First-principles data

[r²SCAN] KPr2TaO6 in C2/m, monoclinic: quadrupole coupling size (Ta) = 1727 MHz, highest NQR line (Ta) = 370 MHz